Computed values

C4H12N2O13Si6 (space group C2/c) / r2SCAN+rVV10 / dE_g/dP 68.2 meV/GPa / calculated volume deformation potential of the band gap aV -1.63 eV / calculated aV (lowest direct gap) -2.30 eV / modulus of hydrostatic compression 23.9 GPa
LuY7O12 (space group I212121) / DFT (r2SCAN) / dE_g/dP 21.5 meV/GPa / calculated volume deformation potential of the band gap aV -3.24 eV / calculated aV (lowest direct gap) -3.31 eV / modulus of hydrostatic compression 151 GPa